Computed values

We ran DFT-LDA on Ba2GaTaO6 (Fm-3m, cubic) and found that its unit cell volume is 506.5 Å³ and its number of atoms in the cell is 40.
When Ta4FeCo (I422) is calculated with EAM (force field), the unit cell volume is 188.7 Å³ and the number of atoms in the cell is 12.
When Na2BeGeSe4 (I-4) is calculated with DFT-LDA, the unit cell volume (Z = 2) is 363.8 Å³.
When Sc2Rh3Ge (P6_3/mmc, hexagonal) is calculated with DFT (r2SCAN), the unit cell volume (Z = 2) is 193.4 Å³.
When TaCrSiC3 (P3m1, trigonal) is calculated with DFT (PBEsol), the unit cell volume is 69.31 Å³ and the number of formula units Z is 1.
We ran PET-OMAD-S (machine-learned potential) on PbHgSe2 (R-3m, rhombohedral) and found that its unit cell volume (hexagonal axes, 12 atoms) is 304.4 Å³ and its volume per atom is 25.36 Å³.
We ran PBE+D3(BJ) on cubic RbGeBr3 (Pm-3m, cubic) and found that its unit cell volume is 164.0 Å³ and its number of formula units Z is 1.
We ran hybrid DFT (HSE06) on KNi2Se2 (I4/mmm, tetragonal) (remark: doubtful: it relaxed to a cell whose proportions differ from the given one's by over 8%) and found that its unit cell volume (10 atoms) is 205.9 Å³.
When PbZrO3 (P2_1/c, monoclinic) is calculated with DFT (r2SCAN), the unit cell volume is 300.4 Å³ and the number of formula units Z is 4.
When CsAg2Te2 (I4/mmm, tetragonal) is calculated with r2SCAN+rVV10, the unit cell volume (10 atoms) is 316.3 Å³.
We ran Hartree-Fock on Cu2AlBSe4 (I-4, tetragonal) (remark: doubtful: it relaxed to a cell whose proportions differ from the given one's by over 8%) and found that its unit cell volume is 348.7 Å³, its number of formula units Z is 2 and its volume per atom is 21.79 Å³.
We ran DFT (PBEsol) on CeAu2Sn2 (I4/mmm, tetragonal) and found that its unit cell volume (Z = 2) is 235.2 Å³ and its volume per atom is 23.52 Å³.